[r2SCAN meta-GGA] Hf2SnO6 (Pbcn): magnetic moment per formula unit = 0.00 μB
[r2SCAN+rVV10] NiBrCl2 (P-1) (remark: the magnetic order is undecided): magnetic moment per formula unit = 2.0 μB
[r2SCAN meta-GGA] VBiO3 (R3c): magnetic moment per formula unit = 2.0 μB
[r2SCAN meta-GGA] RbAgHfSeS2 (P21/m): magnetic moment per formula unit = 0.00 μB
[r2SCAN meta-GGA] In4Ni2Ba13 (Immm): magnetic moment per formula unit = 5.5 μB
[r2SCAN+SOC] Na2FeRuO6 (R-3) (remark: another spin order may be lower): magnetic moment per formula unit = 4.80 μB
[DFT (PBEsol)] Ni4Pt2FeMn (C2/m) (remark: another spin order may be lower): magnetic moment per formula unit = 9.71 μB
[SCAN] MgCd2Mn3Te6 (P4/mmm) (remark: another spin order may be lower): magnetic moment per formula unit = 14.65 μB
[r2SCAN meta-GGA] TiMgLaN3 (I4mm): magnetic moment per formula unit = 0.00 μB
[DFT (PBEsol)] RuCrTi2 (Fm-3m) (remark: another spin order may be lower): magnetic moment per formula unit = 1.41 μB
[r2SCAN meta-GGA] TaLiSiO5 (P2_1/c): magnetic moment per formula unit = 0.00 μB
[r2SCAN meta-GGA] Ga4Co6FeMn (I4/mmm) (remark: doubtful; another spin order may be lower): magnetic moment per formula unit = 9.72 μB
[r2SCAN+rVV10] Mg11ZnN2O20H14F8 (P1): magnetic moment per formula unit = 0.00 μB
[r2SCAN meta-GGA] SnFe2S4 (Pnma): magnetic moment per formula unit = 0.00 μB
[PBEsol+U] SnMnF6 (P-1): magnetic moment per formula unit = 0.00 μB
[r2SCAN meta-GGA] CuNb2 (I4/mmm): magnetic moment per formula unit = 0.00 μB
[revTPSS] Ti3SiN (Cmcm): magnetic moment per formula unit = 0.00 μB
[r2SCAN meta-GGA] Al2Pt2Ca (I4/mmm): magnetic moment per formula unit = 0.00 μB
[r2SCAN meta-GGA] MnRuO4 (Pmmm): magnetic moment per formula unit = 0.13 μB
[DFT (PBE)] Fe3C2 (I4/mmm) (remark: another spin order may be lower): magnetic moment per formula unit = 4.14 μB
[r2SCAN+rVV10] Mg5N2S2 (P-3m1): magnetic moment per formula unit = 0.00 μB
[r2SCAN meta-GGA] Sc5Ge3 (P6_3/mcm): magnetic moment per formula unit = 0.00 μB
[DFT (PBEsol)] Cu8Pd2CoMn (I4mm) (remark: another spin order may be lower): magnetic moment per formula unit = 5.23 μB
[DFT (PBE)] IrZr (Pm-3m): magnetic moment per formula unit = 0.00 μB